First-principles data

At the DFT-r2SCAN level, Rb2Ti6O13 (rubidium hexatitanate) in C2/m, No. 12 (at 300 K) shows a lattice thermal conductivity κL of 4.1 W/m·K, a κL (isotopically pure) of 4.2 W/m·K, a lattice thermal conductivity at a crystallite size of 100 nm of 3.2 W/m·K, a thermal diffusivity α (lattice only) of 1.7 mm²/s, a ρc_v of 2.42 MJ/(m³ K) and a heat-capacity-weighted anharmonic phonon linewidth as a percentage of frequency of 2.9.